{"compound": "ZrN/2.3 nm HfO2/0.7 nm SiO2 gate stack (cap plane: 2 Al + 1 Zr, O-plane vacancies: 3, contact-plane vacancies: 4, 2nd plane: 2 O)", "method": "drift-diffusion with the PBEsol barrier (HSE06 oxide band edges)", "threshold voltage V_th [V]": 0.496, "channel charge density [10¹²/cm²]": 2.62}